{"formula": "rhombohedral ThHTeBr", "sg": "R3m, #160", "xc": "r2SCAN+rVV10", "average electron effective mass [m₀]": 1.60}
{"formula": "tetragonal Ca2Li2SeTeF2", "sg": "P4mm, #99", "xc": "DFT-PBEsol", "average electron effective mass [m₀]": 0.37}
{"formula": "Rb2TbHoTe4", "sg": "P2/m", "xc": "r2SCAN+rVV10", "average electron effective mass [m₀]": 0.49}
{"formula": "triclinic C16H8F6O6S2", "sg": "P-1, #2", "xc": "r2SCAN+rVV10", "average electron effective mass [m₀]": 2.80}
{"formula": "tetragonal RbZn4AsP2", "sg": "P4/mmm, #123", "xc": "DFT (r2SCAN)", "average electron effective mass [m₀]": 0.24}
{"formula": "orthorhombic CBr3F", "sg": "Pnma, #62", "xc": "TASK", "remark": "doubtful", "average electron effective mass [m₀]": 2.11}
{"formula": "tetragonal Ag2BiGaS4", "sg": "I-42m, #121", "xc": "DFT (r2SCAN)", "average electron effective mass [m₀]": 0.61}
{"formula": "monoclinic Ca3Cr2O8", "sg": "C2, #5", "xc": "r2SCAN+U", "average electron effective mass [m₀]": 8.40}